DFT results

[r2SCAN+U, harmonic] sodium cuprate(III) (NaCuO2) (space group C2/m): upper limit over lower limit of the lowest-frequency gap in the r2SCAN+U phonon spectrum (set to 1 without a gap) = 1.17, vibrational zero-point energy at the r2SCAN+U level = 64.0 meV/atom, vibrational contribution to the entropy at T = 298 K from r2SCAN with a Hubbard U correction = 80.4 J/(mol K)
[DFT (r2SCAN)] Pt-substituted Ni2Ga3 (2 of 8 Ni sites): relative formation volume = -11.56 %, ΔfH = -0.4681 eV/atom, decomposition energy (compound minus competing phases) = 0.0146 eV/atom
[r2SCAN+rVV10, harmonic] Sr2Pt2Cd (space group Immm): highest phonon frequency from r2SCAN with van der Waals corrections = 171 cm^-1, S_vib(298 K, r2SCAN+vdW) = 227.0 J/(mol K), wavenumber of the largest-magnitude imaginary phonon at the r2SCAN level including dispersion interactions (negative by convention, 0 if none) = 0 cm^-1, one-dimensional root-mean-square displacement of platinum at 0 K from dispersion-corrected r2SCAN = 0.03593 angstrom, platinum mean force constant ⟨F⟩ calculated with r2SCAN = 83 N/m, RMS displacement of Pt along one axis at 298 K (r2SCAN) = 0.102 angstrom
[DFT (r2SCAN)] IrBe2 (space group Cmcm): E_above_hull = 0.0 meV/atom, E_coh = 5.52 eV/atom, total density of states (TDOS) at EF = 0.18 per eV per atom, bare linear specific-heat coefficient γb = 1.29 mJ/(mol K²), ρ = 11.58 g/cc, formation energy per atom including spin-orbit coupling = -0.599 eV/atom
[DFT (r2SCAN)] Ba2MgPt2 (space group Ibam): E_above_hull = 79 meV/atom, E_coh = 4.16 eV/atom, total density of states (TDOS) at EF = 0.45 per eV per atom, bare linear specific-heat coefficient γb = 5.30 mJ/(mol K²), ρ = 7.63 g/cc, formation energy per atom including spin-orbit coupling = -0.673 eV/atom
[DFT (r2SCAN)] amorphous Co–Zr–P (75 at.% Co, 20 at.% Zr and 5 at.% P) (remark: a learned potential made the glass; some cells are partly ordered): phonon entropy Sph (T = 300 K) = 3.81 k_B per atom, zero-point energy per atom = 33.7 meV/atom
[DFT (r2SCAN)] ScZrAl2 (space group Pmmm): E_above_hull = 43 meV/atom, E_coh = 4.69 eV/atom, total density of states (TDOS) at EF = 0.66 per eV per atom, bare linear specific-heat coefficient γb = 6.24 mJ/(mol K²), ρ = 4.09 g/cc
[DFT (r2SCAN)] Y5Mg4Cu (space group P4/mmm): E_above_hull = 21 meV/atom, E_coh = 3.25 eV/atom, total density of states (TDOS) at EF = 0.75 per eV per atom, bare linear specific-heat coefficient γb = 17.7 mJ/(mol K²), ρ = 3.84 g/cc